DFT results

Hg₂Zn₃O₅ in P2₁, #4 by r2SCAN+rVV10 → cell volume (20 atoms) 269.4 Å³, volume per atom 13.47 Å³
Sc₂BiS in R3̄m, #166 by DFT-PBEsol → unit-cell volume (hexagonal axes) 253.1 Å³, number of atoms in the cell 12